When the potassium cadmium scandium bromide KCdScBr6 (P-31c, No. 163) is calculated with r2SCAN+rVV10, the density of states effective mass for electrons is 3.2 m_e, the N_c at 300 K is 1.4e+20 cm^-3, the energy offset of the second conduction band from the first is 0.00 eV, the m_h is 4.8 m_e, the valence-band density-of-states effective mass is 11 m_e and the effective DOS N_v (T = 300 K) is 8.9e+20 cm^-3.
We ran r2SCAN on CaNH (Pnma) and found that its density of states effective mass for electrons is 0.38 m_e, its N_c at 300 K is 5.8e+18 cm^-3, its energy offset of the second conduction band from the first is 0.92 eV, its m_h is 0.69 m_e, its valence-band density-of-states effective mass is 1.1 m_e and its effective DOS N_v (T = 300 K) is 2.8e+19 cm^-3.
We ran r2SCAN on KCu3P3O8F6 (C2/c) and found that its density of states effective mass for electrons is 13 m_e, its N_c at 300 K is 1.2e+21 cm^-3, its CB1–CB2 separation within the CBM spin channel is 0.00 eV, its separation between E_c↑ and E_c↓ is 3.10 eV, its m_h is 8.1 m_e and its valence-band density-of-states effective mass is 9.6 m_e.
We ran r2SCAN+rVV10 on the zinc aluminum bromide ZnAl2Br8 (C2/m, No. 12) and found that its density of states effective mass for electrons is 0.78 m_e, its N_c at 300 K is 1.7e+19 cm^-3, its energy offset of the second conduction band from the first is 0.94 eV, its m_h is 3.0 m_e, its valence-band density-of-states effective mass is 6.1 m_e and its effective DOS N_v (T = 300 K) is 3.7e+20 cm^-3.
When the thallium tungsten bromide Tl2WBr6 (I4/m, No. 87) is calculated with r2SCAN+U+rVV10, the density of states effective mass for electrons is 3.0 m_e, the N_c at 300 K is 1.3e+20 cm^-3, the CB1–CB2 separation within the CBM spin channel is 1.08 eV, the m_h is 2.0 m_e, the valence-band density-of-states effective mass is 3.1 m_e and the effective DOS N_v (T = 300 K) is 1.4e+20 cm^-3.
We ran r2SCAN on the copper tantalum fluoride CuTaF6 (R-3, No. 148) and found that its density of states effective mass for electrons is 12 m_e, its N_c at 300 K is 1e+21 cm^-3, its energy offset of the second conduction band from the first is 0.03 eV, its m_h is 6.6 m_e, its valence-band density-of-states effective mass is 26 m_e and its effective DOS N_v (T = 300 K) is 3.3e+21 cm^-3.
We ran r2SCAN+rVV10 on the lithium protactinium bromide Li3PaBr8 (R-3m, No. 166) and found that its density of states effective mass for electrons is 26 m_e, its N_c at 300 K is 3.3e+21 cm^-3, its energy offset of the second conduction band from the first is 0.21 eV, its m_h is 3.3 m_e, its valence-band density-of-states effective mass is 11 m_e and its effective DOS N_v (T = 300 K) is 9.2e+20 cm^-3.
When the sodium nickel neptunium oxide NaNi2NpO6 (R3, No. 146) is calculated with r2SCAN+U, the density of states effective mass for electrons is 31 m_e, the N_c at 300 K is 4.3e+21 cm^-3, the CB1–CB2 separation within the CBM spin channel is 0.01 eV, the m_h is 13 m_e, the valence-band density-of-states effective mass is 16 m_e and the effective DOS N_v (T = 300 K) is 1.7e+21 cm^-3.
When the sodium dysprosium bismuth telluride Na3Dy2BiTe6 (C2/m, No. 12) is calculated with r2SCAN+rVV10, the density of states effective mass for electrons is 1.3 m_e, the N_c at 300 K is 3.8e+19 cm^-3, the energy offset of the second conduction band from the first is 0.11 eV, the m_h is 1.3 m_e, the valence-band density-of-states effective mass is 2.1 m_e and the effective DOS N_v (T = 300 K) is 7.9e+19 cm^-3.
We ran r2SCAN on the calcium lanthanum niobium oxide Ca2LaNbO6 (Pc, No. 7) and found that its density of states effective mass for electrons is 1.8 m_e, its N_c at 300 K is 5.8e+19 cm^-3, its energy offset of the second conduction band from the first is 0.11 eV, its m_h is 4.7 m_e, its valence-band density-of-states effective mass is 5.7 m_e and its effective DOS N_v (T = 300 K) is 3.4e+20 cm^-3.
We ran r2SCAN on ordered Cs0.5Na0.5Ge (P21/c, No. 14) and found that its density of states effective mass for electrons is 0.83 m_e, its N_c at 300 K is 1.9e+19 cm^-3, its energy offset of the second conduction band from the first is 0.10 eV, its m_h is 1.6 m_e, its valence-band density-of-states effective mass is 2.2 m_e and its effective DOS N_v (T = 300 K) is 8.3e+19 cm^-3.
When C12H12N4 (P21/c, No. 14) is calculated with r2SCAN+rVV10, the density of states effective mass for electrons is 5.2 m_e, the N_c at 300 K is 3e+20 cm^-3, the energy offset of the second conduction band from the first is 0.00 eV, the valence-band density-of-states effective mass is 30 m_e, the effective DOS N_v (T = 300 K) is 4.1e+21 cm^-3 and the E(VB) − E(VB−1) is 0.00 eV.
We ran r2SCAN+U on Ba3Fe2PtO9 (P63mc) and found that its density of states effective mass for electrons is 4.8 m_e, its N_c at 300 K is 2.6e+20 cm^-3, its CB1–CB2 separation within the CBM spin channel is 0.53 eV, its m_h is 6.8 m_e, its valence-band density-of-states effective mass is 15 m_e and its effective DOS N_v (T = 300 K) is 1.4e+21 cm^-3.
When CsRbCO3 (C2/c) is calculated with r2SCAN, the density of states effective mass for electrons is 0.51 m_e, the N_c at 300 K is 9.1e+18 cm^-3, the energy offset of the second conduction band from the first is 1.32 eV, the m_h is 15 m_e, the valence-band density-of-states effective mass is 13 m_e and the effective DOS N_v (T = 300 K) is 1.2e+21 cm^-3.
We ran r2SCAN on the strontium copper aluminum sulfide SrCuAlS3 (P21/m, No. 11) and found that its density of states effective mass for electrons is 0.78 m_e, its N_c at 300 K is 1.7e+19 cm^-3, its energy offset of the second conduction band from the first is 0.19 eV, its m_h is 1.2 m_e, its valence-band density-of-states effective mass is 2.7 m_e and its effective DOS N_v (T = 300 K) is 1.1e+20 cm^-3.
We ran r2SCAN+U on KCoFe(PO4)2 (P21/c, No. 14) and found that its density of states effective mass for electrons is 14 m_e, its N_c at 300 K is 1.3e+21 cm^-3, its CB1–CB2 separation within the CBM spin channel is 0.00 eV, its separation between E_c↑ and E_c↓ is 1.38 eV, its m_h is 18 m_e and its valence-band density-of-states effective mass is 8.7 m_e.